DFT results

r²SCAN predicts that BaPdS2 (Imma) has a volume of the unit cell (Z = 4) of 359.7 Å³.
r²SCAN predicts that orthorhombic Ir3O5 (Pmn21) has a volume of the unit cell (80 atoms) of 875.2 Å³.
PBEsol gives tetragonal YCo2Pb2 (I4/mmm) a volume of the unit cell (Z = 2) of 203.4 Å³.
r²SCAN predicts that tetragonal Ta2NbAu (P42/mmc) has a volume of the unit cell (8 atoms) of 141.6 Å³ and a volume per atom of 17.70 Å³.
r²SCAN+rVV10 gives orthorhombic SrSc4Ru2Sn (Cmcm) a volume of the unit cell (Z = 4) of 726.4 Å³.
r²SCAN+D3(BJ) gives trigonal InSnS3 (P-31m) a volume of the unit cell of 245.6 Å³ and a number of atoms in the cell of 10.
r²SCAN+rVV10 gives orthorhombic Na2LiPbBr5 (Cmc21) a volume of the unit cell of 1048 Å³ and a number of atoms in the cell of 36.
Stillinger-Weber (force field) predicts that tetragonal Cd3HgSe4 (I-42m) has a volume of the unit cell of 444.8 Å³ and a number of formula units Z of 2.
HSE06 gives tetragonal Cu2MnCl4 (I-4) a volume of the unit cell of 329.3 Å³ and a number of atoms in the cell of 14.
PBEsol predicts that tetragonal InBiOTe (P4/nmm) has a volume of the unit cell of 187.6 Å³ and a number of formula units Z of 2.
r²SCAN+U predicts that SrBiCoSbO6 (Ama2) has a volume of the unit cell of 610.0 Å³ and a number of formula units Z of 4.
HISS gives tetragonal Cu2ZnBr4 (P-42m) a volume of the unit cell of 181.6 Å³ and a number of atoms in the cell of 7.
PBEsol predicts that CaMgTi4O10 (Amm2) has a volume of the unit cell (32 atoms) of 441.9 Å³ and a volume per atom of 13.81 Å³.
r²SCAN predicts that tetragonal Fe2Pd9Ag (P4/mmm) has a volume of the unit cell of 177.0 Å³ and a number of atoms in the cell of 12.
PET-MAD-S 1.6+D3(BJ) (machine-learned potential) gives orthorhombic RbAgB2F8 (Amm2) a volume of the unit cell of 366.3 Å³ and a number of formula units Z of 2.
PBEsol predicts that cubic Ni2CoGe (F-43m) has a volume of the unit cell of 175.2 Å³, a number of formula units Z of 4 and a volume per atom of 10.95 Å³.
WC gives rhombohedral CsLaSTe (R3m) a volume of the unit cell (hexagonal axes) of 435.6 Å³ and a number of atoms in the cell of 12.
r²SCAN+rVV10 predicts that ZnAs2 (P-3m1) has a volume of the unit cell (Z = 1) of 55.80 Å³ and a volume per atom of 18.60 Å³.
PBEsol gives tetragonal TlSe (I4/mcm) a volume of the unit cell of 440.2 Å³ and a number of atoms in the cell of 16.
r²SCAN gives orthorhombic Na2MnO2 (Cccm) a volume of the unit cell (40 atoms) of 537.6 Å³.
PBE+D4 predicts that Cd3HgTe4 (Pm) has a volume of the unit cell of 282.4 Å³ and a number of formula units Z of 1.
GFN1-xTB (tight binding) gives 2H-NbS2 (P63/mmc) (remark: doubtful: it relaxed to a cell whose proportions differ from the given one's by over 8%) a volume of the unit cell of 93.56 Å³, a number of formula units Z of 2 and a volume per atom of 15.59 Å³.
r²SCAN+rVV10 gives orthorhombic ZnInAsTe (Pmn21) a volume of the unit cell (Z = 2) of 225.0 Å³.
SevenNet-0 (machine-learned potential) gives hexagonal Sb (P6/mmm) a volume of the unit cell (1 atom) of 28.98 Å³ and a volume per atom of 28.98 Å³.